Simulation summary

formula & method & separation work [J/m^2] & shortest nearest-neighbor distance across the interface [Å] & interfacial dipole energy [eV] \\
\hline
P-3c1 Mg4Ta2O9(0001) on F-43m CdTe(111)B & r2SCAN+rVV10 & 0.753 & 2.23 & -0.914 \\